First-principles data

formula  space group  method  result
Cs₆CdTl₆Pb₆  R-3  DFT (r2SCAN)  unit-cell volume (hexagonal axes, 57 atoms) 2433 Å³
PtAl₂SnO₆  R3  DFT (PBEsol)  unit-cell volume (hexagonal axes, 30 atoms) 313.1 Å³